## zinc-blende HgSe (F-43m)
LDA results
unit cell volume (Z = 4): 225.2 Å³
volume per atom: 28.15 Å³

## tetragonal ZrPd2 (I4/mmm)
r2SCAN results
volume of the unit cell (Z = 2): 103.0 Å³

## tetragonal KLaHf2O6 (P4/mmm)
PBEsol results
volume of the conventional unit cell (10 atoms): 135.8 Å³

## orthorhombic Cu2Au (Immm)
PET-OMat-S (machine-learned potential) results
unit cell volume (6 atoms): 83.49 Å³

## MgZrF6 (Fm-3m)
PBE results
volume of the unit cell (Z = 4): 522.8 Å³
volume per atom: 16.34 Å³

## tetragonal TaNiGa2 (P4/mmm)
TM results
cell volume V: 56.37 Å³
number of atoms in the cell: 4

## monoclinic CdHgZn6Te7Se (Cm)
Stillinger-Weber (force field) results
volume of the unit cell: 922.9 Å³
number of formula units Z: 2

## tetragonal BaSrCa2S8 (P422)
HSE06 results
unit cell volume: 279.3 Å³
number of atoms in the cell: 12

## tetragonal Ca2MnO3Br (P4/nmm)
HSE06+D3(BJ) results
remark: not the ground state
unit-cell volume: 207.1 Å³
number of atoms in the cell: 14

## trigonal Mo4SSe7 (P3m1)
PBE+D3(BJ) results
unit-cell volume: 232.3 Å³
number of atoms in the cell: 12
volume per atom: 19.36 Å³

## Ga2AlBAs4 (R3m)
SevenNet-0 (machine-learned potential) results
volume of the unit cell (hexagonal axes): 501.0 Å³
number of formula units Z: 3
volume per atom: 20.88 Å³

## AgReO4 (Cmcm)
r2SCAN results
unit cell volume (24 atoms): 405.1 Å³
volume per atom: 16.88 Å³

## Mo2SiB2 (I-4m2)
r2SCAN results
cell volume: 213.6 Å³
number of atoms in the cell: 20
volume per atom: 10.68 Å³

## Pt2CuAl (Cmmm)
PBEsol results
conventional cell volume: 109.2 Å³
number of atoms in the cell: 8

## monoclinic AgNO (C2/m)
r2SCAN+rVV10 results
unit cell volume (Z = 4): 154.2 Å³

## orthorhombic Ca6GaAl2 (Immm)
r2SCAN results
conventional cell volume: 1126 Å³
number of atoms in the cell: 36
volume per atom: 31.28 Å³